First-principles data

According to r²SCAN+rVV10, Ag3Bi2SnTe6 (space group C2/m) has a shortest Ag–Te distance of 2.97 Å, a shortest Sn–Te distance of 3.10 Å and a shortest Bi–Te distance of 3.12 Å.